At the r2SCAN meta-GGA level, RbK2Rh3F12 (R-3m) shows a formation energy relative to the convex hull of 26 meV atom⁻¹, a cohesive energy of 3.88 eV/atom and a calculated density of 4.07 g/cm3.
According to r2SCAN meta-GGA, Ba3CuAu3 (Imm2) has a density of states at the Fermi energy of 0.65 per eV per atom.
According to DFT (PBEsol), the (110) surface plane of FeCo5Al4 (P4/mmm) (film thickness 8.0 Å) has a γ_surf of 2.4 J/m^2.
At the r2SCAN meta-GGA level, Sr2AgAu4Si3 (P-4m2) shows a volume-normalized absorption cross section of a small nanosphere in water (400–700 nm) of 22 μm²/μm³ and a volume-normalized absorption cross section of a small nanosphere in water (700–1350 nm) of 7.6 μm²/μm³.
At the r2SCAN meta-GGA level, Zn2P3Cl (C2/c) shows an average Bader volume of Zn of 13.9 Å^3, an average Bader volume of P of 20.4 Å^3 and an average Bader volume of Cl of 26.8 Å^3.
According to r2SCAN shifted to the HSE06 gap, Ca3Mg2Cu2As4 (P-3m1) has a n(0) of 3.09, a high-frequency relative permittivity of 9.57, a refractive index at 589 nm of 3.68, a double refraction at long wavelengths of 0.195, a birefringence at 589 nm of 0.313 and a direct optical absorption onset E_onset at 1 μm⁻¹ of 1.50 eV.
At the r2SCAN meta-GGA level, D019 Mn3Ge shows a cell volume per atom of 14 A^3/atom.
According to r2SCAN+rVV10, C14H16 (P-1) has a m*_DOS (electrons) of 6.7 m0, an effective density of states in the conduction band at room temperature of 4.3e+20 per cm³, a splitting between the lowest and second-lowest conduction bands of 0.10 eV, a valence-band hole effective mass of 16 m0, a m*_DOS,h of 9.0 m0 and a valence band effective density of states Nv at room temperature of 6.7e+20 per cm³.
At the HSE06+D3 level, NiPS3 (C2/m) (remark: D3 may have made this false) shows a cell volume per atom of 18 A^3/atom.
According to r2SCAN meta-GGA, Nb4GaSnC2 (P-6m2) has an electrical resistivity at 300 K of 27 micro-ohm cm.
At the DFT-LDA level, AgZn2AlO4 (I-42m) shows a cell volume per atom of 12 A^3/atom.
According to r2SCAN meta-GGA, Ta3VRu2 (P4/mmm) has a G of 99.0 GPa, a modulus of elasticity of 262 GPa, a negative ratio of transverse to axial strain of 0.32, a calculated density of 14.1 g/cm3, a modulus of hydrostatic compression of 249 GPa and an A^U of 0.10.
According to r2SCAN meta-GGA, V2MoPd (P4/mmm) has a heat of formation of -0.1 eV/atom.
At the r2SCAN+rVV10 with HSE06 band edges level, Mg at the Al position (Mg_Al) in ordered CuAlTe1.5S0.5 (C2) (growth conditions giving the lowest defect formation energy) shows a defect formation enthalpy with the Fermi energy at midgap of 0.26 eV.
According to r2SCAN+rVV10, a tantalum nitride (100) (Fm-3m)/barium titanate (100) (P4mm) junction has a minimum interfacial distance of 2.04 Å and an interface dipole of -1.27 eV.
According to MACE-MPA-0 (machine-learned potential), Ba4YSbO8 (Cmmm) has a frequency of the lowest Γ-point optical mode (negative values denote imaginary frequencies) of -79.47 1/cm.
According to MS0, PbAl2Si2O8 (P-3) has a theoretical energy gap of 4.6 eV.
At the r2SCAN meta-GGA level, PtRuO4 (P2_1/c) shows a n(Pt 5d) per atom summed over filled states of 7.6, a centre of gravity of the occupied Pt 5d states with respect to the top of the valence band of -4.56 eV, a n(Ru 4d) per atom summed over filled states of 5.9, a centre of gravity of the occupied Ru 4d states with respect to the top of the valence band of -3.35 eV, a n(O 2p) per atom summed over filled states of 4.8 and a centre of gravity of the occupied O 2p states with respect to the top of the valence band of -4.84 eV.
According to r2SCAN+rVV10, BaOsCl6 (R-3m) has a net magnetization of 0.0 μB/atom.
At the SevenNet-0 (machine-learned potential) level, AgPt7Ge2 (Cm) (remark: doubtful: it relaxed to a cell whose proportions differ from the given one's by over 8%) shows a heat of formation of -0.2 eV/atom.
According to PBEsol+DMFT, Sr2CoN2O8 (C2/m) has a maximum dynamically screened moment of a d shell in the paramagnetic state of 2.858 μB and a largest equal-time local magnetic moment of any d shell of 2.889 μB.
At the r2SCAN+rVV10 level, a copper(100) (Fm-3m)/Cu3VS4(100) (P-43m) junction shows a minimum interfacial distance of 2.28 Å and an interface dipole of -0.397 eV.
According to r2SCAN meta-GGA, Ru2GaAl (P4/mmm) has a G of 112 GPa, a modulus of elasticity of 289 GPa, a negative ratio of transverse to axial strain of 0.29, a calculated density of 9.28 g/cm3, a modulus of hydrostatic compression of 226 GPa and an A^U of 0.24.
At the r2SCAN+U level, Cu2NiSiO5 (C2/m) (600 K) shows a cubic-to-harmonic force ratio in percent at classical thermal displacements of 21, a four-phonon percentage of the total scattering rate of heat-carrying phonons of 26 and an off-diagonal contribution to lattice thermal conductivity in percent of 23.
According to DFT (PBEsol), Mg2ZnAs2 (P3m1) has a frequency of the lowest Γ-point optical mode (negative values denote imaginary frequencies) of 92.30 1/cm, an orientation-averaged phonon thermal conductivity at room temperature of 2.058 W m⁻¹ K⁻¹, a lattice thermal conductivity perpendicular to the c axis at room temperature of 2.311 W m⁻¹ K⁻¹, a c-axis component of the lattice thermal conductivity tensor at room temperature of 1.554 W m⁻¹ K⁻¹ and an isotropic average of the lattice thermal conductivity tensor at room temperature in the absence of isotopic disorder of 2.078 W m⁻¹ K⁻¹.
According to r2SCAN+rVV10, K6MnTe4 (P6_3mc) (300 K) has a median mean free path (MFP) of heat-conducting phonons of 21 nm, a median group speed of heat-conducting phonon modes of 1.4 km s⁻¹ and a median relaxation time of heat-carrying phonons of 12 ps.
According to HSE06 hybrid DFT, NbPd2Cu (P4/mmm) has a net magnetization of 0.5 μB/atom.
According to AM05, Np (P4/nmm) (remark: doubtful) has a mean carrier speed at the Fermi energy of 2.103 10⁵ m/s.
At the DFT (PBEsol) level, Hf4N (Cmce) (at 2.5 GPa) shows an electronic density of states near the Fermi level (within about 0.2 eV) of 0.614 states/eV per atom.
At the r2SCAN+rVV10 level, In2Te2Se (I4_1md) (remark: elastically unstable) shows an elastic constant C11 of 44.0 GPa, an elastic constant C12 of 10.8 GPa, an elastic constant C13 of 5.3 GPa, an elastic constant C33 of 24.5 GPa, an elastic constant C44 of 9.7 GPa and an elastic constant C66 of -3.8 GPa.
According to HSE06 hybrid DFT, Bi2CuMnO6 (C2) has a high-frequency relative permittivity of 7.01, a n of 2.65, a refractive index anisotropy (Δn) of 0.110, a normal-incidence reflectance below the band gap of 0.204 and an electronic polarizability volume of 19.1 Å³ per formula unit.
At the r2SCAN meta-GGA level, La9In4C (I4/m) shows a NN La–C separation of 2.58 Å and a NN La–In separation of 3.23 Å.